Computed values

Q: What does r²SCAN give for Au3Mn2Si [Cmcm]?
A: The net moment is 1.37 μB/atom.

Task: estimate the r²SCAN result for Y3Co4B4N3 [I4/mmm].
Answer: net moment 0.00 μB/atom

Q: What does BEEF-vdW give for the (101) surface of Ir2NiO6 [P42/mnm] (8.0 Å film)?
A: The net moment is 0.08 μB/atom.

Q: What does r²SCAN give for O11Sn4W [P21/c]?
A: The net moment is 0.00 μB/atom.

Task: estimate the r²SCAN result for Al3Ti6W [P21/m].
Answer: net moment 0.00 μB/atom

Q: What does r²SCAN give for Ni3O20Ta7 [P2/c] (remark: the magnetic order is undecided)?
A: The net moment is 0.03 μB/atom.

Q: What does optPBE-vdW give for Hf2Mn3Mo [R-3m]?
A: The net moment is 0.45 μB/atom.

Q: What does r²SCAN give for Fe3Si2Zr [C2/m]?
A: The net moment is 0.00 μB/atom.